{"formula": "Pd5TiZn4", "sg": "P4/mmm", "xc": "r2SCAN", "remark": "metallic, and in good metals electrons carry most of the heat", "K/μ": 2.73, "longitudinal sound velocity [km/s]": 4.96, "transverse wave speed cT [km/s]": 2.46, "average acoustic velocity [km/s]": 2.76, "TD [K]": 339, "lower limit of lattice thermal conductivity [W/mK]": 0.94}